According to DFT (PBE), TaSiC2 (P3m1, trigonal) has a unit cell volume (12 atoms) of 148.6 Å³ and a volume per atom of 12.38 Å³.